According to r2SCAN + SOC, electrons in MoS2 (P63/mmc) has a peak relaxation-time-normalized power factor at 300 K with S at least 100 μV K⁻¹ in absolute value of 23 ×10¹⁰ W/(m K² s).

According to r2SCAN+rVV10, C7H2AgI3O2 (P21/c) has a B0 of 16 GPa.

At the r2SCAN + SOC level, Co2 Ir1 Nb1 (P4/mmm, No. 123) shows an orbital moment μL of Co for spins parallel to the c axis of 0.035 μ_B, an orbital magnetic moment of niobium with spins along the a axis of -0.007 μ_B and an orbital magnetic moment of cobalt with spins along the a axis of 0.047 μ_B.

At the HSE06 fit to orders, Monte Carlo level, cuprous ferrite (P4_12_12, No. 92) (transition: Néel) shows an antiferromagnetic ordering temperature T_N by HSE06 total-energy mapping of 551 K. When CuFeO2 (3R delafossite, R-3m) is measured, the Néel temperature is 14 K (upper transition, to partially disordered amplitude-modulated state).

At the PBEsol level, SrCaIr2Fe2Si4 (C222) shows a B0 of 121 GPa.

According to r2SCAN, Hf1 Ir1 Pd1 Sc1 (F-43m, No. 216) has a bare Drude plasma energy of 4.99 eV, a lowest plasmon energy of 12.71 eV, a localized surface plasmon resonance quality factor −ε1/ε2 at 633 nm of 0.67, an αs (opaque sample) of 42 %, a fraction of daylight transmitted by a 10-nm-thick film of 50 % and a mean imaginary dielectric constant ε₂ due to interband transitions at wavelengths of 800 to 2500 nm of 34.

At the r2SCAN+rVV10 level, C10H14N8O2 (P-1, No. 2) shows a number of 2p electrons per nitrogen atom in filled states of 3.5 and a band center ε_2p − E_VBM of occupied N states of -4.85 eV.

According to HSE06, a Nb substitutional on Zr in non-crystalline ZrO2 (mean across sites) (remark: this method missed its lab check; a learned potential made the glass) has a +1 → 0 charge transition level above the valence band top, atoms fixed in the relaxed structure of charge state +1 of 4.72 eV, a vertical transition level (+1 → 0), depth below the conduction band minimum of 0.49 eV, a 0 → +1 charge transition level above the valence band top, atoms fixed in the relaxed structure of charge state 0 of 2.68 eV, a vertical transition level (0 → +1), depth below the conduction band minimum of 2.53 eV, a -1 → 0 charge transition level above the valence band top, atoms fixed in the relaxed structure of charge state -1 of 3.45 eV and a vertical transition level (-1 → 0), depth below the conduction band minimum of 1.76 eV.

At the r2SCAN+rVV10 level, P1 S2 Sc1 Se2 (P-1, No. 2) shows a distance to the convex hull of 10 meV per atom, a cohesive energy per atom of 4.19 eV per atom and a mass per unit volume of 3.44 g/cc.

According to r2SCAN+rVV10, In1 Se3 (P1, No. 1) has a mass per unit volume of 5.04 g/cc, a decomposition energy ΔEd (compound minus competing phases) of 62 meV per atom and a cohesive energy per atom of 3.03 eV per atom.

According to r2SCAN, Cu1 Y2 Zn3 (Pmm2, No. 25) has a formation enthalpy of -0.38 eV per atom.

According to HSE06, Ta on Nb's site in amorphous Nb2O5 (remark: this method failed its lab check; a learned potential made the glass; the carrier often lies away from the defect) has a SD of the (0/-1) level above EV over sites of 0.10 eV, a SD of the (-1/-2) level above EV over sites of 0.29 eV and a SD of the (0/-2) level above EV over sites of 0.17 eV.